Compound  Symmetry  Method  Remark  Result
cubic zirconium oxysulfide  -  r²SCAN  signs depend on the cell's orientation  second harmonic generation (SHG) coefficient d14 23.3 pm/V
Ag2Cu2TiS4  I-42m  r²SCAN  signs depend on the cell's orientation  second harmonic generation (SHG) coefficient d14 41.9 pm/V
bismuth indate  R3c  r²SCAN  signs depend on the cell's orientation  second harmonic generation (SHG) coefficient d31 -6.86 pm/V; second harmonic generation (SHG) coefficient d33 -5.00 pm/V; second harmonic generation (SHG) coefficient d22 -2.20 pm/V
VIrGe  F-43m  r²SCAN  signs depend on the cell's orientation  second harmonic generation (SHG) coefficient d14 115 pm/V
BaSe3  P-421m  r²SCAN  signs depend on the cell's orientation  second harmonic generation (SHG) coefficient d14 -7.42 pm/V
Ga2TeS2  I41md  r²SCAN  signs depend on the cell's orientation  second harmonic generation (SHG) coefficient d33 11.1 pm/V; second harmonic generation (SHG) coefficient d31 -5.39 pm/V
BiMgO3  R3  r²SCAN  signs depend on the cell's orientation  second harmonic generation (SHG) coefficient d11 10.3 pm/V; second harmonic generation (SHG) coefficient d33 10.2 pm/V; second harmonic generation (SHG) coefficient d31 -7.03 pm/V; second harmonic generation (SHG) coefficient d22 1.23 pm/V
YInS3  Ama2  r²SCAN  signs depend on the cell's orientation  second harmonic generation (SHG) coefficient d33 -12.8 pm/V; second harmonic generation (SHG) coefficient d31 12.1 pm/V; second harmonic generation (SHG) coefficient d32 2.70 pm/V